{"compound": "Ni₅Al₃", "space_group": "Cmmm, No. 65", "method": "EAM (force field)", "cell volume (Z = 2) [Å³]": 178.7}
{"compound": "InB₃Sb₄", "space_group": "Cm, No. 8", "method": "OFR2", "unit-cell volume [Å³]": 347.1, "number of formula units Z": 2}
{"compound": "MnAs₄", "space_group": "P1̄, No. 2", "method": "r²SCAN", "volume of the conventional unit cell [Å³]": 180.6, "number of formula units Z": 2}
{"compound": "TaPdCu", "space_group": "P6̄m2, No. 187", "method": "LDA", "unit cell volume [Å³]": 42.14, "number of formula units Z": 1}
{"compound": "SiICl", "space_group": "C2/m, No. 12", "method": "r²SCAN", "unit-cell volume [Å³]": 423.0, "number of atoms in the cell": 12, "volume per atom [Å³]": 35.25}
{"compound": "Ba₂Pd₂LiAgZn₂", "space_group": "Pm, No. 6", "method": "r2SCAN+D3(BJ)-ATM", "unit-cell volume (8 atoms) [Å³]": 194.0}
{"compound": "CuPN₂", "space_group": "I4̄2d, No. 122", "method": "PET-OMat-S+D3(BJ) (machine-learned potential)", "conventional cell volume [Å³]": 151.9, "number of atoms in the cell": 16, "volume per atom [Å³]": 9.491}
{"compound": "Li₃ScBi₂", "space_group": "P3̄m1, No. 164", "method": "r²SCAN", "unit cell volume [Å³]": 126.6, "number of formula units Z": 1, "volume per atom [Å³]": 21.10}
{"compound": "In₂Au₄SbBi", "space_group": "Fmmm, No. 69", "method": "AM05", "remark": "doubtful: it relaxed to a cell whose proportions differ from the given one's by over 8%", "unit cell volume [Å³]": 738.5, "number of formula units Z": 4}
{"compound": "Sn₃PtS₃Se₅", "space_group": "P3m1, No. 156", "method": "rVV10", "volume of the unit cell (Z = 1) [Å³]": 292.2, "volume per atom [Å³]": 24.35}
{"compound": "MgCu₂SiSe₄", "space_group": "Pmn2₁, No. 31", "method": "HSE06", "unit cell volume (Z = 2) [Å³]": 355.8, "volume per atom [Å³]": 22.24}
{"compound": "Ca2Ta2Ni11Pd", "space_group": "I4/mmm", "method": "r²SCAN", "conventional cell volume [Å³]": 421.9, "number of formula units Z": 2}